Calculations on omega-phase FeCu<sub>2</sub>Al<sub>7</sub> with DFT-PBEsol yield a phonon energy ħω below which 50% of the resistivity ρ(77 K) arises of 18 meV.